Computed values

ordered TaSe₀.₇₅S₁.₂₅ [P3m1, no. 156]; rVV10; min. optical phonon freq. at Γ (imag. as negative): 83.07 1/cm
WMo₂S₂Se₄ [Cm, no. 8], +2.4% [010] uniaxial strain, lateral dimensions fixed; rVV10; min. optical phonon freq. at Γ (imag. as negative): 87.75 1/cm
ZrNbAs [I4/mmm, no. 139], (001) plane strained biaxially by -0.8%; r2SCAN; min. optical phonon freq. at Γ (imag. as negative): 112.0 1/cm
PtTiCu2 [Cmmm]; PBEsol; min. optical phonon freq. at Γ (imag. as negative): 97.63 1/cm
BaGeF₄ [Amm2, no. 38]; r2SCAN; min. optical phonon freq. at Γ (imag. as negative): 59.40 1/cm; orientationally averaged electronic relative permittivity εr,∞: 2.509; static refractive index n(0) averaged over directions: 1.584
CsSnP [R3m]; MACE-MPA-0 (machine-learned potential); min. optical phonon freq. at Γ (imag. as negative): 62.75 1/cm
Ti₆N [P3̄1m, no. 162], (0001) plane strained biaxially by +1.5%; PBEsol; min. optical phonon freq. at Γ (imag. as negative): 160.1 1/cm
Tl₂Ga₂AlN₅ [R3m, no. 160]; PET-OMAD-S (machine-learned potential); min. optical phonon freq. at Γ (imag. as negative): 35.16 1/cm
BaAu₅Zn [I4̄m2, no. 119]; PET-OMat-S (machine-learned potential); min. optical phonon freq. at Γ (imag. as negative): 10.24 1/cm
ZrCuSn [P63mc]; LDA; min. optical phonon freq. at Γ (imag. as negative): 95.51 1/cm
ZrIrZnIn [F-43m], +2% uniaxial strain along [110], other dimensions held; PET-OMat-S (machine-learned potential); min. optical phonon freq. at Γ (imag. as negative): 83.63 1/cm
Ca₄ZnO₅ [I4, no. 79], [001]–[110] shear strain: +1.8%; PBEsol; min. optical phonon freq. at Γ (imag. as negative): 101.4 1/cm
LaAuGa2 [R-3m], -1.5% biaxial strain in the (0001) plane; PET-MAD-S 1.6 (machine-learned potential); min. optical phonon freq. at Γ (imag. as negative): 77.59 1/cm
Cs₂CoS₂F [P3̄m1, no. 164]; PET-OMAD-S (machine-learned potential); min. optical phonon freq. at Γ (imag. as negative): 50.70 1/cm
YScSn2 [Amm2]; r2SCAN; min. optical phonon freq. at Γ (imag. as negative): 72.30 1/cm
CuAgHgSnSe₂Te₂ [C2, no. 5], +1.6% biaxial strain parallel to (010), zero out-of-plane strain; PBEsol; min. optical phonon freq. at Γ (imag. as negative): 26.83 1/cm
Ta₃PdZn₂ [P4/mmm, no. 123]; HSE06; min. optical phonon freq. at Γ (imag. as negative): 79.47 1/cm
NaZr₂BiTe₂ [R3̄m, no. 166], 4.5 GPa; r2SCAN; min. optical phonon freq. at Γ (imag. as negative): 80.75 1/cm
PtNiCuAl₃ [P3m1, no. 156]; PBEsol; min. optical phonon freq. at Γ (imag. as negative): 91.78 1/cm; phonon resistivity ρph perpendicular to c at T = 300 K: 8.805 μΩ cm; c-axis ρe-ph at 300 K: 13.25 μΩ cm; e-ph coupling constant: 0.319; electronic MFP λe (T = 300 K): 15.60 nm
Fe₄CoMn₃B₄ [Amm2, no. 38]; PET-OMat-S (machine-learned potential); min. optical phonon freq. at Γ (imag. as negative): 163.0 1/cm
Bi₂Ge₂Se₇ [C2/m, no. 12]; MACE-MPA-0 (machine-learned potential); min. optical phonon freq. at Γ (imag. as negative): -97.28 1/cm
GaBP₂ [R3m, no. 160]; LDA; min. optical phonon freq. at Γ (imag. as negative): 120.7 1/cm
Co3Cu [R-3m]; PBEsol; min. optical phonon freq. at Γ (imag. as negative): 100.1 1/cm
MoSi2-type Ti₂Zn; r2SCAN; min. optical phonon freq. at Γ (imag. as negative): 195.0 1/cm; phonon resistivity ρph perpendicular to c at T = 300 K: 44.58 μΩ cm; c-axis ρe-ph at 300 K: 61.16 μΩ cm; e-ph coupling constant: 0.663; electronic MFP λe (T = 300 K): 2.561 nm
InGa₅Sb₆ [R3, no. 146], (0001) plane strained biaxially by +1%; PBEsol; min. optical phonon freq. at Γ (imag. as negative): 34.97 1/cm
ordered Na₁.₅Li₀.₅Te [P4̄m2, no. 115]; SevenNet-l3i5+D3(BJ) (machine-learned potential); min. optical phonon freq. at Γ (imag. as negative): 53.88 1/cm
YZrNb₂Ge₂ [P4mm, no. 99]; PBEsol; min. optical phonon freq. at Γ (imag. as negative): 117.5 1/cm; phonon resistivity ρph perpendicular to c at T = 300 K: 31.10 μΩ cm; c-axis ρe-ph at 300 K: 43.41 μΩ cm; e-ph coupling constant: 0.359; electronic MFP λe (T = 300 K): 4.710 nm
CaWO4 [I41/a], -1.5% uniaxial strain along [001]; HSE06; min. optical phonon freq. at Γ (imag. as negative): 88.09 1/cm
Cs₂Pb₂I₂Cl₃Br [Amm2, no. 38], [100]–[001] shear strain: +1.8%; r2SCAN; min. optical phonon freq. at Γ (imag. as negative): 12.22 1/cm
TiMo₂TaSi₄ [Pmm2, no. 25], +3% [010] uniaxial strain, lateral dimensions fixed; PBEsol; min. optical phonon freq. at Γ (imag. as negative): 100.2 1/cm
SbI₃Br₂Cl₆ [P1̄, no. 2]; rVV10; min. optical phonon freq. at Γ (imag. as negative): 36.21 1/cm
AuIn₂SnBi [P3m1, no. 156]; r2SCAN; min. optical phonon freq. at Γ (imag. as negative): 45.42 1/cm